Computed values

- monoclinic CuNiCoF<sub>6</sub> [C2/c]: r2SCAN+U elastic stiffness constant C<sub>44</sub> 43.1 GPa, elastic stiffness constant C<sub>55</sub> 35.2 GPa, elastic stiffness constant C<sub>66</sub> 38.2 GPa, elastic stiffness constant C<sub>15</sub> -2.3 GPa, elastic stiffness constant C<sub>25</sub> 9.2 GPa, elastic stiffness constant C<sub>35</sub> 6.7 GPa
- Sc9B [P6322]: DFT-r2SCAN total magnetic moment per atom 0.61 μB/atom
- BaGaGeH [P3m1]: r2SCAN+SOC (remark: The undoped crystal's own electrons and holes change the coefficient by 10 μV/K or more up to 10¹⁸ per cm³ at 600 K and up to 10¹⁹ at 900 K, and the second set's often at heavier doping and lower temperature too. Those values, of which some even have their sign reversed, hang on the gap, and on giving electrons and holes the same relaxation time. r2SCAN usually makes a gap too narrow. HSE06 gives these bands a gap of 0.81 eV) undoped Seebeck coefficient at 300 K -669 uV/K, undoped Seebeck coefficient at 600 K -365 uV/K, undoped Seebeck coefficient at 900 K -265 uV/K
- monoclinic ordered Ba<sub>2.5</sub>Sr<sub>2.5</sub>Mg [C2/m]: DFT-PBEsol density of states within about 0.4 eV of the Fermi energy 1.409 states/eV per atom
- Pb3TiO6 [Cmc21]: DFT-r2SCAN spontaneous polarization 14.5 μC cm⁻², switching energy barrier ΔE (upper limit) 31.5 meV/atom, upper bound on the polar well depth -22.7 meV/atom, upper bound on the theoretical polarization switching field 144 MV/cm, E<sub>nonpolar</sub> − E<sub>polar</sub> 31.5 meV/atom
- triclinic GaPSeS<sub>3</sub> [P1]: DFT-r2SCAN (remark: signs depend on the cell's orientation) d<sub>31</sub> -2.1 pC/N, d<sub>32</sub> 1.5 pC/N, d<sub>33</sub> 1.3 pC/N, d<sub>34</sub> 1.7 pC/N, d<sub>35</sub> 1.0 pC/N, d<sub>36</sub> -7.2 pC/N
- La2MgCoTe [P4/mmm]: r2SCAN+rVV10 magnitude of the Mg quadrupole coupling constant 28.5 MHz, max. NQR freq. (Mg) 8.54 MHz, principal EFG component V<sub>zz</sub> at the Co site -15.4 ×10²¹ V/m², Co-site field-gradient asymmetry parameter 0.00, magnitude of the Co quadrupole coupling constant 156 MHz, max. NQR freq. (Co) 33.5 MHz
- Hf5Mo [Cmmm]: DFT-PBEsol bulk modulus K 122 GPa
- IrSbS [Pca21], at 300 K: DFT-r2SCAN upper cut-off frequency enclosing 50% of the integrated spectral thermal conductivity κ(ω) 70 1/cm, upper cut-off frequency enclosing 90% of the integrated spectral thermal conductivity κ(ω) 114 1/cm
- monoclinic PdV<sub>2</sub>O<sub>6</sub> [C2/c], free holes: r2SCAN+SOC (remark: The undoped crystal's own electrons and holes change the coefficient by 10 μV/K or more up to 10¹⁸ per cm³ at 600 K and up to 10¹⁹ at 900 K, and the second set's often at heavier doping and lower temperature too. Those values hang on the gap, and on giving electrons and holes the same relaxation time. r2SCAN usually makes a gap too narrow. HSE06 gives these bands a gap of 1.99 eV) thermopower at 900 K for a doping level of 1e+18 cm⁻³ 240 uV/K, thermopower at 900 K for a doping level of 1e+19 cm⁻³ 432 uV/K, thermopower at 900 K for a doping level of 1e+20 cm⁻³ 343 uV/K, thermopower at 900 K for a doping level of 1e+21 cm⁻³ 154 uV/K
- tetragonal Li<sub>2</sub>CdGeTe<sub>4</sub> [I-42m]: PET-OMat-S (machine-learned potential) formation energy -0.52 eV per atom
- GeH3Cl [Cmc21], at 6 GPa: HSE06+D3 lowest zone-center optical phonon frequency (negative if imaginary) 68.15 1/cm